- Al<sub>3</sub>BSb<sub>4</sub> [#160]: HISS unit cell volume (hexagonal axes, 24 atoms) 628.6 Å³, volume per atom 26.19 Å³
- AlAs<sub>3</sub>Ga<sub>2</sub> [#156]: LDA cell volume 133.5 Å³, number of formula units Z 1
- Al<sub>3</sub>As<sub>2</sub>BiGaSb [#8]: LDA cell volume V (Z = 2) 411.4 Å³
- Mg2Si [Fm-3m]: PBEsol cell volume (12 atoms) 253.0 Å³
- B1 ClRb: r2SCAN cell volume V 289.4 Å³, number of formula units Z 4
- As<sub>4</sub>Ga<sub>2</sub>In<sub>6</sub>P<sub>3</sub>Sb [#42]: MACE-MPA-0 (machine-learned potential) unit cell volume 1772 Å³, number of atoms in the cell 64
- AsFeTa [#216]: r2SCAN volume of the conventional unit cell 180.8 Å³, number of atoms in the cell 12
- La<sub>2</sub>Pd [#62]: r2SCAN unit cell volume (Z = 4) 351.2 Å³, volume per atom 29.27 Å³
- AuLaSi [#187]: r2SCAN cell volume V 70.35 Å³, number of formula units Z 1
- Co<sub>5</sub>LaSi<sub>3</sub> [#63]: r2SCAN unit cell volume 501.1 Å³, number of atoms in the cell 36
- Cd<sub>2</sub>Hg<sub>3</sub>S<sub>2</sub>Te<sub>6</sub>Zn<sub>3</sub> [#5]: PBEsol cell volume V 939.2 Å³, number of formula units Z 2
- BiPt<sub>2</sub>S [#129]: r2SCAN cell volume V 159.1 Å³, number of atoms in the cell 8